Calculated properties

We ran HSE06 on substitutional Hf on the vanadium site in vanadium monoselenide [Cmcm] (1/16 substitution) and found that its calculated widest gap in the density of states around E_F is 1.177 eV, its calculated E_gap (HOMO-LUMO) is 0.654 eV, its total spin moment m_s of the cell is 1 μ_B and its largest local magnetic moment (spin contribution) is 2.599 μ_B.
When Br6Cu2Rh [C2/m] is calculated with r2SCAN+U+rVV10, the cell volume per atom is 23.9 Å3/atom.
When Ac3As2Ba2S3 [I4/mmm] is calculated with r2SCAN, the calculated band-gap energy is 0.00 eV.
When AlInSb2 [I-42d] is calculated with r2SCAN+rVV10, the Al quadrupolar coupling constant C_Q (absolute value) is 0.670 MHz, the highest-frequency Al NQR line is 0.201 MHz, the Sb-site V_zz is -5.34 ×10²¹ V/m², the antimony electric field gradient (EFG) asymmetry parameter is 0.80, the Sb quadrupolar coupling constant C_Q (absolute value) is 70.1 MHz and the highest-frequency Sb NQR line is 19.2 MHz.
We ran PBEsol on CuHg3Se4 [I-42m] and found that its B_0 is 58 GPa.
When the Pb0.5Sr0.5HfO3/SrTi0.75Hf0.25O3 interface, strained to LaAl0.25Sc0.75O3 (001) is calculated with a dielectric-dependent hybrid with spin–orbit coupling, the VBM of Pb0.5Sr0.5HfO3 relative to SrTi0.75Hf0.25O3 is 0.691 eV, the calculated bandgap of Pb0.5Sr0.5HfO3 is 3.873 eV and the calculated bandgap of SrTi0.75Hf0.25O3 is 3.687 eV.
We ran r2SCAN+rVV10 on Ag4Au2Pd4Po4Te7 [R-3m] and found that its calculated band-gap energy is 0.00 eV.
When AlPt2Sr2 [C2/c] is calculated with r2SCAN, the B_0 is 71 GPa.
We ran r2SCAN with spin–orbit coupling on electrons in AlSiP [P3m1] and found that its thermoelectric power (TEP) at 600 K with doping of 1e+18 per cubic centimetre is -592 μV/K, its thermoelectric power (TEP) at 600 K with doping of 1e+19 per cubic centimetre is -394 μV/K, its thermoelectric power (TEP) at 600 K with doping of 1e+20 per cubic centimetre is -207 μV/K and its thermoelectric power (TEP) at 600 K with doping of 1e+21 per cubic centimetre is -80 μV/K.
When SrIrGa [P-6m2] is calculated with r2SCAN, the reflectivity (450 nm) is 54 %, the reflectivity (550 nm) is 54 %, the reflectivity (633 nm) is 53 % and the reflectivity (650 nm) is 53 %.
When MAX-phase CGaMo2 (under uniaxial strain of -0.8% in the [0001] direction) is calculated with LDA, the calculated band-gap energy is 0.00 eV. Experiment gives unstrained CGaMo2 (MAX phase, P63/mmc) a band gap of 0 eV (a metal, no gap).
We ran r2SCAN on CuEuIn4 [Cmcm] and found that its optical dielectric constant (real part, 633 nm) is -17 and its optical dielectric constant (imaginary part, 633 nm) is 26.